Calculated properties

At the r2SCAN+rVV10 with HSE06 band edges level, the P4/nmm lanthanum oxybromide (001)/P4/nmm thulium oxyiodide (001) interface (remark: 4f levels left out) shows an Ev(LaOBr) - Ev(TmOI) of -1.20 eV and an Ec(LaOBr) - Ec(TmOI) of -0.188 eV.
According to r2SCAN+rVV10 with HSE06 band edges, R-3m RbTmO2(10-14) on P42/mnm RuIn3(100) (remark: 4f levels left out) has an Ev(RbTmO₂) - Ev(RuIn₃) of -2.57 eV and an Ec(RbTmO₂) - Ec(RuIn₃) of 1.99 eV.